Calculated properties

- Li3Ti3Ir3SnSi2 (space group Imm2), (100) biaxial strain, ε = +0.75%: DSH calculated E_gap 1.76 eV
- AcGaO3 (space group Pm-3m): HSE06 calculated E_gap 4.91 eV
- NaCuTeSe3 (space group P2_1/m): r²SCAN+rVV10 calculated E_gap 0.00 eV
- NaAgPtCl6 (space group P312): M06-SX calculated E_gap 2.84 eV
- LaAlTaNbO8 (space group P2): TASK calculated E_gap 4.54 eV
- Pr3Ge2Br (space group P-3m1): r²SCAN+rVV10 (remark: 4f levels left out) calculated E_gap 0.00 eV
- NbCo3Al2 (space group P4/mmm): HSE06 calculated E_gap 0.00 eV
- hexagonal InGaO3 (space group P6_3/mmc), shear strain of +2.25% between the [0001] and [11-20] directions: PBEsol calculated E_gap 1.49 eV; vs experiment: unstrained InGaO3 (β-Ga2O3 type, C2/m): band gap = 3.3 eV (approximate)
- Hf2ZrSn2S10 (space group Cm), sheet, 2 layers: HSE06+D3(BJ) calculated E_gap 1.62 eV
- Ba2LuTaO6 (space group Fm-3m), no spin: HSE06 calculated E_gap 5.07 eV
- Cs2SnAs2O6 (space group P-3m1): r²SCAN calculated E_gap 2.90 eV
- K4RaH6 (space group Cmcm): HSE06 calculated E_gap 3.82 eV
- KAg2UCl8 (space group P-1): HSE06 calculated E_gap 1.60 eV
- MgSn2Te3 (space group P-3m1): HSE06 (remark: without spin-orbit coupling) calculated E_gap 0.05 eV
- AgGaSnS4 (space group I-4): r²SCAN+rVV10 calculated E_gap 1.92 eV
- La3NiPt (space group C2/m): r²SCAN calculated E_gap 0.00 eV